| crystal | space group | case | method | result | lab value |
|---|---|---|---|---|---|
| Ba2RuO2Se2 | C2/m | (001) surface, ending in BaSe over O, from the bulk band edges | r2SCAN | surface ionization energy 3.5 eV | - |
| C10H14MgN4O8 | P-1, No. 2 | - | HSE06+D3 | lattice constant a 5.252 Å; lattice constant b 7.293 Å; lattice constant c 9.515 Å; density 1.664 g/cm³; mean distance to the nearest neighbour 1.140 Å; shortest distance from N to its first shell of neighbours 1.313 Å | - |
| ordered BeZn2STe0.5Se1.5 | C2, No. 5 | - | PBEsol | static permittivity 10 | - |
| Sr2LaWO6 | P-1, No. 2 | - | r2SCAN+U | energy above hull 84 meV/atom; density 6.57 g/cm³ | - |
| TlSnI3 | Cmcm | - | HSE06 with spin-orbit coupling where it matters, over all directions | mean electron mass 0.35 electron masses | - |
| MgCuSn2As4 | I-4 | - | r2SCAN+rVV10 | states at the Fermi level per eV per atom of its element (Cu 3d) 0.54; states at the Fermi level per eV per atom of its element (Sn 5s) 0.011; states at the Fermi level per eV per atom of its element (Sn 5p) 0.097; states at the Fermi level per eV per atom of its element (As 4s) 0.017; states at the Fermi level per eV per atom of its element (As 4p) 0.61 | - |
| Li3Al2 | R-3m, No. 166 | - | r2SCAN | permittivity at 633 nm (ε1) 18; permittivity at 633 nm (ε2) 22 | - |
| LaInS2 | R-3m, No. 166 | (0001) plane strained biaxially by +1.5% | r2SCAN | mean electron mass 1.02 electron masses | - |
| Ba2SrBiO5 | Cmc21, No. 36 | - | HSE06 | calculated band gap 0.0 eV | - |
| R-3m Ba3P2O8(01-15) on I-4 ZnAl2Se4(100) | - | - | r2SCAN+rVV10 | work of separation 0.28 J/m²; shortest distance across 3.10 Å; interface dipole 0.31 eV | - |
| SrSn(AsO4)2 | C2/m | - | r2SCAN | bulk over shear modulus 1.56; longitudinal sound speed 4.95 km/s; transverse sound speed 2.91 km/s; mean sound speed 3.23 km/s; Debye temperature 396 K; minimum lattice thermal conductivity 1.0 W/(m K) | - |
| Tl5PS4Br2 | Amm2, No. 38 | - | r2SCAN+rVV10 | hole mass (along a) 0.45 m_e; hole mass (along c) 0.59 m_e; hole mass (along b) 1.2 m_e | - |
| KMgIrCl6 | P-31c, No. 163 | - | r2SCAN+rVV10 | mean phonon frequency (K) 115 cm-1; mean phonon frequency (Mg) 247 cm-1; mean phonon frequency (Ir) 147 cm-1; mean phonon frequency (Cl) 198 cm-1 | - |
| YAG (Y3Al5O12) | Ia-3d, No. 230 | - | r2SCAN | mean linear thermal expansion at 300 K 6.5 ppm/K; mean linear thermal expansion from 300 to 1000 K 8.1 ppm/K; fully quasi harmonic thermal expansion at 300 K 6.7 ppm/K; mean Gruneisen parameter at 300 K 1.34; thermal pressure at 300 K 3.6 MPa/K; zero point swelling 0.78 % of volume | linear thermal expansion coefficient 6.9 10⁻⁶/K (garnet, single crystal), Grüneisen parameter 1.3 (bcc, high-temperature limit, thermal expansion data) |
| Ra2CaC6O6N6 | R-3 | - | r2SCAN | mean Bader basin volume (Ra) 28.3 Å³; mean Bader basin volume (Ca) 12.0 Å³; mean Bader basin volume (C) 4.2 Å³; mean Bader basin volume (O) 15.0 Å³; mean Bader basin volume (N) 14.2 Å³ | - |
| NbOCl3 | P-421m, No. 113 | - | r2SCAN+rVV10 | mean Bader basin volume (Nb) 10.4 Å³; mean Bader basin volume (O) 14.8 Å³; mean Bader basin volume (Cl) 29.6 Å³ | - |